Computed values

tetragonal intermetallic Ti8CoCu3 (P4/mmm, no. 123)
functional: r2SCAN
calculated band gap: 0.00 eV

Sr2Pb6La4V5S22 (P-1)
functional: r2SCAN+rVV10
largest atomic moment: 1.55 μB
magnetisation: 0.00 T
lead of parallel spins over the best other order: -4 meV per magnetic atom